4H-silicon carbide, B_C-Mg_Si pair by HSE06 hybrid DFT (remark: B_C–Mg_Si(+3) can rearrange into a lower defect; B_C–Mg_Si can rearrange into a lower defect) → metastable (3+/2+) charge transition level above the VBM 1.30 eV, metastable (3+/2+) charge transition level below the CBM 1.84 eV
ZrSiO4 (I41/amd), Al on Si's site next to N on O's site by HSE06 hybrid DFT (remark: Al_Si–N_O(+4) has rearranged away from the named sites) → metastable (5+/4+) charge transition level above the VBM 0.31 eV, metastable (5+/4+) charge transition level below the CBM 6.14 eV
rutile germanium oxide (P4_2/mnm, tetragonal), As_Ge-F_O pair by HSE06 hybrid DFT → metastable (2+/+) charge transition level above the VBM 2.89 eV, metastable (2+/+) charge transition level below the CBM 0.85 eV, metastable (+/0) charge transition level above the VBM 2.52 eV, metastable (+/0) charge transition level below the CBM 1.22 eV
wurtzite zinc(II) oxide, F_O-H_i pair by HSE06 hybrid DFT → metastable (+/0) charge transition level above the VBM 1.18 eV, metastable (+/0) charge transition level below the CBM 1.36 eV
m-zirconium oxide, N_O-Si_Zr pair by r2SCAN meta-GGA → metastable (2+/+) charge transition level above the VBM 1.47 eV, metastable (+/0) charge transition level above the VBM 1.73 eV, metastable (0/−) charge transition level above the VBM 1.27 eV
monoclinic HfO2 (P21/c), Hf vacancy by HSE06 hybrid DFT (remark: the host may rearrange around v_Hf(-1)) → metastable (−/2−) charge transition level above the VBM 2.11 eV, metastable (−/2−) charge transition level below the CBM 3.58 eV
hafnon (hafnium orthosilicate), B_Si-B_Si pair by HSE06 hybrid DFT (remark: the host may rearrange around B_Si–B_Si(0)) → metastable (0/−) charge transition level above the VBM 1.74 eV, metastable (0/−) charge transition level below the CBM 5.50 eV
theta-aluminium oxide, N_O-V_O pair by r2SCAN meta-GGA → metastable (+/0) charge transition level above the VBM 3.12 eV, metastable (0/−) charge transition level above the VBM 3.06 eV
fluorite calcium fluoride, Na_Ca-Y_Ca pair by HSE06 hybrid DFT → metastable (0/−) charge transition level above the VBM 9.37 eV, metastable (0/−) charge transition level below the CBM 0.08 eV
cubic yttrium(III) oxide, Ge_Y-Ge_Y pair by r2SCAN meta-GGA → metastable (2+/+) charge transition level above the VBM 3.05 eV, metastable (+/0) charge transition level above the VBM 2.13 eV, metastable (0/−) charge transition level above the VBM 3.78 eV, metastable (−/2−) charge transition level above the VBM 2.96 eV, metastable (2−/3−) charge transition level above the VBM 4.43 eV
beta-silicon nitride, Si_N-Si_N pair by r2SCAN meta-GGA (remark: Si_N–Si_N(-4) may not be converged; some electrons of Si_N–Si_N(-4) may be the host's own) → metastable (3−/4−) charge transition level above the VBM 4.50 eV
cubic zinc(II) selenide, Li_Zn-H_i pair by HSE06 hybrid DFT → metastable (−/2−) charge transition level above the VBM 1.57 eV, metastable (−/2−) charge transition level below the CBM 0.84 eV
sphalerite-type cadmium telluride, I_Te-V_Cd pair by HSE06 hybrid DFT → metastable (+/0) charge transition level above the VBM 0.43 eV, metastable (+/0) charge transition level below the CBM 1.08 eV, metastable (0/−) charge transition level above the VBM 0.19 eV, metastable (0/−) charge transition level below the CBM 1.32 eV
zinc-blende ZnS (F-43m, cubic), V_S-V_Zn pair by HSE06 hybrid DFT (remark: the host may rearrange around v_S–v_Zn(+2)) → metastable (2+/+) charge transition level above the VBM 0.40 eV, metastable (2+/+) charge transition level below the CBM 2.97 eV